DFT results

r²SCAN with HSE06 band edges gives a Li dopant on a Ca site in antiperovskite Ca3SnO (space group Pm-3m, no. 221) (at the allowed chemical potentials that minimize its formation energy) a midgap formation energy of 0.08 eV.
r²SCAN with HSE06 band edges gives Ru vacancy in arsenopyrite-type RuSbTe (space group P21/c) (in the growth that favours it most) (remark: further charges may be stable) a midgap formation energy of 2.03 eV.
r²SCAN with HSE06 band edges gives a F dopant on a S site in sulvanite Cu3VS4 (at the allowed chemical potentials that minimize its formation energy) a midgap formation energy of 1.83 eV.
r²SCAN with HSE06 band edges gives a Cl dopant on a Se site in RhSbSe (space group P2_13, no. 198) (at the allowed chemical potentials that minimize its formation energy) (remark: further charges may be stable) a midgap formation energy of 0.67 eV.
r²SCAN with HSE06 band edges gives In on Cd's site in Ba3CdTa2O9 (space group P-3m1) (in the growth that favours it most) a midgap formation energy of -0.80 eV.
r²SCAN with HSE06 band edges predicts that a Zr dopant on an Y site in SrY2Si3O10 (space group P-1, no. 2) (Wyckoff position 2i (0.34, 0.24, 0.69), at the chemical potential limit that most favours the defect) has a midgap formation energy of -0.52 eV.
r²SCAN with HSE06 band edges predicts that interstitial H in Ba3MgNb2O9 (space group P-3m1, no. 164) (at the allowed chemical potentials that minimize its formation energy) (remark: further charges may be stable) has a midgap formation energy of 0.48 eV.
r²SCAN with HSE06 band edges gives a Tb-site vacancy in zircon-type TbPO4 (at the allowed chemical potentials that minimize its formation energy) a midgap formation energy of -0.31 eV.
r²SCAN with HSE06 band edges predicts that a Cl dopant on an O site in α-Sr3(PO4)2 (space group R-3m, no. 166) (6c site (0, 0, 0.33), most favorable growth conditions for this defect) has a midgap formation energy of 3.13 eV.
r²SCAN+rVV10 with HSE06 band edges predicts that antisite Sb on the Bi sublattice in BiSbTe3 (space group P2/m, no. 10) (at the allowed chemical potentials that minimize its formation energy) has a midgap formation energy of 0.01 eV.
r²SCAN with HSE06 band edges gives interstitial O in AgAlO2 (space group P63/mmc) (in equilibrium with the phases into which the crystal would decompose) a midgap formation energy of 3.81 eV.
r²SCAN with HSE06 band edges predicts that an O-site vacancy in ordered Mg0.2Zn0.8O (space group P3m1, no. 156) (Wyckoff 1b, x = 1/3, y = 2/3, z = 0.82, at the chemical potential limit most favourable to the defect) (remark: further charges may be stable) has a midgap formation energy of 0.41 eV.
r²SCAN+rVV10 with HSE06 band edges predicts that antisite Pb on the S sublattice in rock-salt PbS (at the allowed chemical potentials that minimize its formation energy) (remark: further charges may be stable) has a midgap formation energy of 2.18 eV.
r²SCAN with HSE06 band edges predicts that antisite S on the B sublattice in CuBSeS (space group Cc, no. 9) (at the allowed chemical potentials that minimize its formation energy) has a midgap formation energy of 3.46 eV.
r²SCAN with HSE06 band edges gives a native Cu interstitial in Cu2TiTe3 (space group C2/m, no. 12) (at the allowed chemical potentials that minimize its formation energy) a midgap formation energy of 0.59 eV.
r²SCAN+rVV10 with HSE06 band edges predicts that interstitial H in AcBi3S6 (space group P2_1/m, no. 11) (at the allowed chemical potentials that minimize its formation energy) has a midgap formation energy of 0.90 eV.
r²SCAN with HSE06 band edges gives a F dopant on a S site in ordered AgTe0.5S1.5 (space group Cc, no. 9) (under growth conditions most conducive to the defect, on the 4a site at (0.26, 0.46, 0.68)) a midgap formation energy of 0.88 eV.
r²SCAN+rVV10 with HSE06 band edges gives a N dopant on an O site in In2MoO4(TeO3)2 (space group P2_1/c, no. 14) (site 4e, (x, y, z) = (0.08, 0.05, 0.33), μ limit with the lowest defect E_form) a midgap formation energy of 3.11 eV.
r²SCAN with HSE06 band edges predicts that a native O interstitial in NASICON-type NaSn2(PO4)3 (space group R-3c, no. 167) (at the allowed chemical potentials that minimize its formation energy) (remark: further charges may be stable) has a midgap formation energy of 3.25 eV.
r²SCAN+rVV10 with HSE06 band edges predicts that interstitial Cu in rock-salt RbH (at the allowed chemical potentials that minimize its formation energy) has a midgap formation energy of 0.83 eV.
r²SCAN with HSE06 band edges predicts that a Ho dopant on a Zn site in ordered Mg0.75Zn0.25O (space group Cm, no. 8) (at the allowed chemical potentials that minimize its formation energy) (remark: further charges may be stable) has a midgap formation energy of 0.25 eV.
r²SCAN with HSE06 band edges predicts that Mg vacancy in Mg4Nb2O9 (space group P-3c1) (site 4d at 1/3 2/3 0.02, in the growth that favours it most) has a midgap formation energy of 1.68 eV.
r²SCAN with HSE06 band edges gives a native Te interstitial in Ba4Nb2TeO12 (space group R3m, no. 160) (at the allowed chemical potentials that minimize its formation energy) (remark: further charges may be stable) a midgap formation energy of 4.44 eV.
r²SCAN with HSE06 band edges predicts that a Mg dopant on a La site in La3AgSiS7 (space group P6_3, no. 173) (at the allowed chemical potentials that minimize its formation energy) (remark: further charges may be stable) has a midgap formation energy of 1.16 eV.